Simulation summary

formula; symmetry; system; functional; remark; result
Mg6SeS5; Pm; -; AM05; -; hole mass (harmonic mean over directions) 0.838 m_e
ZnGa4As4S; R3m, #160; -; HLE17; -; hole mass (harmonic mean over directions) 0.157 m_e
Ga2Al4P3As3; P3m1, #156; -; DFT-r2SCAN; -; hole mass (harmonic mean over directions) 0.341 m_e
HfNb3S6; R-3; -; DFT-r2SCAN; doubtful; hole mass (harmonic mean over directions) 6.540 m_e
Cd3PbS2Te2; R3m, #160; -; WC; -; hole mass (harmonic mean over directions) 0.282 m_e
C7H9NO2S; P1; at 2 GPa; HSE06+D3; doubtful; hole mass (harmonic mean over directions) 2.247 m_e
cadmium tin oxide CdSnO2; Pmm2, #25; at 8 GPa; rVV10; -; hole mass (harmonic mean over directions) 0.327 m_e
Ga5N3O3; Pmm2, #25; -; DFT (LDA); doubtful; hole mass (harmonic mean over directions) 2.133 m_e
C2H6Mg; P21/c, #14; lattice parameters set to C2H6Zn values; SCAN+rVV10; -; hole mass (harmonic mean over directions) 1.987 m_e
calcium zinc oxide Ca3ZnO4; Cmmm, #65; -; DFT-PBEsol; doubtful; hole mass (harmonic mean over directions) 0.990 m_e
cubic perovskite TlNiF3; -; -; mBJ; -; "hole mass (harmonic mean over directions) 2.019 m_e; largest spin moment on one atom 1.849 μB"
Ac4N2Se2O; Cm, #8; -; DFT-r2SCAN; doubtful; hole mass (harmonic mean over directions) 2.376 m_e